r2SCAN run on BaRh2SnGe (space group I4mm) finished: average Bader charge of Ba = 1.29 e, average Bader charge of Rh = -0.63 e, average Bader charge of Sn = 0.03 e, average Bader charge of Ge = -0.07 e
r2SCAN run on orthorhombic NbHf3B4 (space group Amm2, no. 38) finished: average Bader charge of Hf = 1.43 e, average Bader charge of Nb = 0.79 e, average Bader charge of B = -1.27 e
r2SCAN+rVV10 run on Rb2Au2ThSe4 (space group C2/m) finished: average Bader charge of Rb = 0.79 e, average Bader charge of Au = -0.13 e, average Bader charge of Th = 2.21 e, average Bader charge of Se = -0.89 e
r2SCAN run on rhombohedral Ir3Ti2Mg2 (space group R-3m, no. 166) finished: average Bader charge of Mg = 1.54 e, average Bader charge of Ti = 1.52 e, average Bader charge of Ir = -2.04 e
r2SCAN+rVV10 run on monoclinic Hg2TlRbBr6 (space group C2/c, no. 15) finished: average Bader charge of Rb = 0.85 e, average Bader charge of Tl = 0.72 e, average Bader charge of Hg = 0.71 e, average Bader charge of Br = -0.50 e
r2SCAN+rVV10 run on tetragonal GaCsI4 (space group I-4, no. 82) finished: average Bader charge of Cs = 0.85 e, average Bader charge of Ga = 1.05 e, average Bader charge of I = -0.47 e
r2SCAN run on hexagonal Os2Ba5O9Br2 (space group P63/mmc, no. 194) finished: average Bader charge of Ba = 1.60 e, average Bader charge of Os = 2.20 e, average Bader charge of O = -1.19 e, average Bader charge of Br = -0.82 e
r2SCAN+rVV10 run on Cs6H5I (space group C2/m) finished: average Bader charge of Cs = 0.77 e, average Bader charge of H = -0.77 e, average Bader charge of I = -0.80 e
r2SCAN run on orthorhombic CuPdZr2 (space group Amm2, no. 38) finished: average Bader charge of Zr = 1.46 e, average Bader charge of Pd = -1.68 e, average Bader charge of Cu = -1.24 e
r2SCAN run on monoclinic Ti3O3N2 (space group Cm, no. 8) finished: average Bader charge of Ti = 2.22 e, average Bader charge of O = -1.24 e, average Bader charge of N = -1.48 e
r2SCAN run on monoclinic Al9Pt3Sc2 (space group C2/c, no. 15) finished: average Bader charge of Sc = 1.39 e, average Bader charge of Pt = -4.83 e, average Bader charge of Al = 1.30 e
r2SCAN+U run on monoclinic VFeO3 (space group P21/c, no. 14) finished: average Bader charge of Fe = 1.51 e, average Bader charge of V = 2.16 e, average Bader charge of O = -1.22 e